compound & symmetry & method & result & experimental value \\
\hline
CuPtTaO₆ & No. 102 & r2SCAN+U & energy above the ground-state hull 81 meV per atom; density of states at the Fermi level 0.27 per eV per atom; bare electronic specific heat coefficient γ 5.67 mJ/(mol K²); crystallographic density Dx 9.05 g/cc; formation energy E_f calculated with spin–orbit coupling (SOC) -1.600 eV atom⁻¹ & - \\
HoCo3Ga2 & P6/mmm & r²SCAN & energy above the ground-state hull 46 meV per atom; density of states at the Fermi level 0.55 per eV per atom; bare electronic specific heat coefficient γ 7.74 mJ/(mol K²); crystallographic density Dx 9.11 g/cc; net moment of the non-4f electrons 0.00 μB per formula unit & - \\
B2 RuAl & No. 221 & r²SCAN & energy above the ground-state hull 0.0 meV per atom; cohesive energy of the solid 5.66 eV atom⁻¹; density of states at the Fermi level 0.77 per eV per atom; bare electronic specific heat coefficient γ 3.64 mJ/(mol K²); crystallographic density Dx 8.02 g/cc & density 7.87 g/cm³ (CsCl type (B2), theoretical density) \\
TaCuGa & No. 38 & r²SCAN & energy above the ground-state hull 39 meV per atom; cohesive energy of the solid 5.11 eV atom⁻¹; density of states at the Fermi level 0.34 per eV per atom; bare electronic specific heat coefficient γ 2.37 mJ/(mol K²); crystallographic density Dx 12.23 g/cc; formation energy E_f calculated with spin–orbit coupling (SOC) -0.217 eV atom⁻¹ & - \\
NbNi15Si4 & P4/mmm & r²SCAN & energy above the ground-state hull 12 meV per atom; cohesive energy of the solid 5.14 eV atom⁻¹; density of states at the Fermi level 0.21 per eV per atom; bare electronic specific heat coefficient γ 9.8 mJ/(mol K²); crystallographic density Dx 8.40 g/cc & - \\
NiAgSb4 & P21/c & r²SCAN & energy above the ground-state hull 100 meV per atom; cohesive energy of the solid 2.95 eV atom⁻¹; density of states at the Fermi level 0.53 per eV per atom; bare electronic specific heat coefficient γ 7.50 mJ/(mol K²); crystallographic density Dx 7.85 g/cc; formation energy E_f calculated with spin–orbit coupling (SOC) 0.004 eV atom⁻¹ & - \\
Nb2Mn3Al & P63/mmc & r²SCAN & energy above the ground-state hull 0.0 meV per atom; cohesive energy of the solid 4.55 eV atom⁻¹; density of states at the Fermi level 0.57 per eV per atom; bare electronic specific heat coefficient γ 7.98 mJ/(mol K²); crystallographic density Dx 7.07 g/cc & - \\
Nb6FeNi & Pm-3 & r²SCAN & energy above the ground-state hull 56 meV per atom; cohesive energy of the solid 6.00 eV atom⁻¹; density of states at the Fermi level 0.97 per eV per atom; bare electronic specific heat coefficient γ 18.32 mJ/(mol K²); crystallographic density Dx 8.47 g/cc & - \\
CoNiSn4 & P4/mmm & r²SCAN & energy above the ground-state hull 18 meV per atom; cohesive energy of the solid 3.79 eV atom⁻¹; density of states at the Fermi level 0.28 per eV per atom; bare electronic specific heat coefficient γ 3.90 mJ/(mol K²); crystallographic density Dx 8.37 g/cc; formation energy E_f calculated with spin–orbit coupling (SOC) -0.049 eV atom⁻¹ & - \\
Gd₄CoCd & No. 216 & r²SCAN & energy above the ground-state hull 0.0 meV per atom; cohesive energy of the solid 3.81 eV atom⁻¹; density of states at the Fermi level 0.66 per eV per atom; bare electronic specific heat coefficient γ 9.30 mJ/(mol K²); crystallographic density Dx 8.43 g/cc & - \\
Nb₆Mo₃Rh & No. 11 & r²SCAN & energy above the ground-state hull 21 meV per atom; cohesive energy of the solid 6.28 eV atom⁻¹; density of states at the Fermi level 0.63 per eV per atom; bare electronic specific heat coefficient γ 14.9 mJ/(mol K²); crystallographic density Dx 9.39 g/cc & - \\
LaCuZn₃ & No. 63 & r²SCAN & energy above the ground-state hull 39 meV per atom; cohesive energy of the solid 2.75 eV atom⁻¹; density of states at the Fermi level 0.66 per eV per atom; bare electronic specific heat coefficient γ 7.85 mJ/(mol K²); crystallographic density Dx 7.06 g/cc & - \\